formula	symmetry	theory	result
cubic Pd2P	Fm-3m, cubic	optB88-vdW	unit cell volume (12 atoms) 191.7 Å³
cubic LiMgRhPd	F-43m, cubic	DFT-PBE	unit cell volume 230.6 Å³; number of formula units Z 4
tetragonal V5Ge3	I4/mcm, tetragonal	DFT-PBEsol	unit cell volume (32 atoms) 428.2 Å³; volume per atom 13.38 Å³
monoclinic V5Pt	C2/m, monoclinic	DFT-PBEsol	unit cell volume 158.2 Å³; number of atoms in the cell 12
tetragonal Cs2CuBrCl6	I4/mmm, tetragonal	DFT-r2SCAN	unit cell volume (Z = 2) 612.7 Å³; volume per atom 30.63 Å³
KZnSb	P63/mmc	DFT-PBE	unit cell volume 194.1 Å³; number of atoms in the cell 6; volume per atom 32.35 Å³
In2Ga3PAs4	Imm2	PET-OMat-S+D3(BJ) (machine-learned potential)	unit cell volume 490.1 Å³; number of atoms in the cell 20; volume per atom 24.51 Å³
hexagonal PtAu	P-6m2, hexagonal	DFT-PBEsol	unit cell volume (Z = 1) 31.98 Å³